Simulation summary

Q: What does r2SCAN give for C15 YNi2?
A: The heat capacity at constant volume (50 K) is 19.8 J/(mol K), the heat capacity at constant volume (100 K) is 48.6 J/(mol K), the heat capacity at constant volume (200 K) is 66.6 J/(mol K), the heat capacity at constant volume (298 K) is 70.8 J/(mol K), the heat capacity at constant volume (600 K) is 73.8 J/(mol K) and the heat capacity at constant volume (1000 K) is 74.4 J/(mol K).